Simulation summary

Compound; Symmetry; Method; Result
LiMn(PO4)2; P-1, no. 2; r²SCAN+U; "nearest neighbours (P–O) 1.52 Å; nearest neighbours (Mn–O) 1.85 Å; nearest neighbours (Li–O) 2.07 Å"
MgVRh4Ga2; P4/mmm, no. 123; DFT-r2SCAN; "nearest neighbours (Rh–Ga) 2.59 Å; nearest neighbours (V–Rh) 2.59 Å; nearest neighbours (Mg–Rh) 2.64 Å"
Ca3Rh7Ga2; R-3m, no. 166; DFT-r2SCAN; "nearest neighbours (Rh–Ga) 2.50 Å; nearest neighbours (Rh–Rh) 2.62 Å; nearest neighbours (Ca–Rh) 3.07 Å; nearest neighbours (Ca–Ga) 3.13 Å"
Ti2MoIr; P4/mmm; DFT-r2SCAN; "nearest neighbours (Ti–Ir) 2.70 Å; nearest neighbours (Ti–Mo) 2.70 Å"
CdHCl3; P21/m, no. 11; r²SCAN+rVV10; "nearest neighbours (H–Cl) 1.32 Å; nearest neighbours (Cd–Cl) 2.57 Å"
Cs2TiSb2; Ibam, no. 72; r²SCAN+rVV10; "nearest neighbours (Ti–Sb) 2.69 Å; nearest neighbours (Cs–Sb) 3.89 Å"
SrSn(SO4)2; P-3; DFT-r2SCAN; "nearest neighbours (S–O) 1.47 Å; nearest neighbours (Sn–O) 2.47 Å; nearest neighbours (Sr–O) 2.66 Å"
Li8AuIn2; R-3m; DFT-r2SCAN; "nearest neighbours (Li–Au) 2.60 Å; nearest neighbours (Li–Li) 2.72 Å; nearest neighbours (Li–In) 2.87 Å"